Simulation summary

Crystal	Space group	Method	Electron occupation of the 3d subshell per zinc atom	Centroid of the occupied Zn 3d PDOS (E_VBM = 0) [eV]	Electron occupation of the 2p subshell per oxygen atom	Centroid of the occupied O 2p PDOS (E_VBM = 0) [eV]
CaMgZn2O4	I-42m	r2SCAN	10	-4.39	5.4	-1.85